Simulation summary

Calculations on MgZnTiGeN4 [I-4] with TASK yield a calculated smallest vertical gap minus fundamental gap at the TASK level of 0.48 eV. With TASK, we obtain for AlGeS [R-3m] a calculated smallest vertical gap minus fundamental gap at the TASK level of 0.80 eV.